AlGa$_2$As$_3$ (Pmm2) / PBEsol / unit cell volume (12 atoms): 272.7 Å³